Q: What does DFT (r2SCAN) give for tetragonal Zn₃Ga₂Cr₁₂Se₂₄ in I4̄m2, no. 119?
A: The magnetisation is 0.48 T.

Task: estimate the DFT (r2SCAN) result for Sr5Pd4 in C2/m.
Answer: magnetisation 0.013 T and spin polarisation at Fermi level -33 %

Task: estimate the DFT (r2SCAN) result for cubic Y₁₂Co₆Sn in Im3̄, no. 204.
Answer: magnetisation 0.014 T and spin polarisation at Fermi level 3 %

Task: estimate the DFT (r2SCAN) result for monoclinic Ag₃PbBr₂F₆ in C2/m, no. 12.
Answer: magnetisation 0.044 T and spin polarisation at Fermi level -52 %

Task: estimate the DFT (r2SCAN) result for cubic NbMnRuRh in F4̄3m, no. 216.
Answer: magnetisation 0.96 T and spin polarisation at Fermi level -8 %

Task: estimate the r2SCAN+U result for Tutton salt Rb₂Ni(SeO₄)₂·6H₂O.
Answer: magnetisation 0.066 T

Q: What does DFT (r2SCAN) give for VNiIrGa in I-4m2?
A: The magnetisation is 0.22 T and the spin polarisation at Fermi level is 63 %.

Q: What does r2SCAN+rVV10 give for rhombohedral CrC₃N₃H₆S₆ in R3̄, no. 148?
A: The magnetisation is 0.12 T.

Task: estimate the DFT (r2SCAN) result for MnCo3C in Pm-3m.
Answer: magnetisation 1.70 T and spin polarisation at Fermi level 56 %

Q: What does r2SCAN+rVV10 give for Rb2SrPaS4 in P2/m?
A: The magnetisation is 0.049 T.

Task: estimate the DFT (r2SCAN) result for orthorhombic V₁₂FeGe₃ in Pmmm, no. 47.
Answer: magnetisation 0.040 T and spin polarisation at Fermi level -9 %

Q: What does DFT (r2SCAN) give for cubic CsRb₂MnH₆ in Fm3̄m, no. 225?
A: The magnetisation is 0.13 T.